DFT results

compound	space group	theory	remark	total magnetic moment per formula unit [μB]
Ca₄Ga₂Mn₂O₁₁	P4/mmm	PBE	not the ground state	6.00
ZrPtZn	Pnma	r2SCAN	-	0.00
GdBeBO₄	P1	r2SCAN	the magnetic order is undecided	0.00
BaCu₂Sb₂	P4/nmm	r2SCAN	-	0.00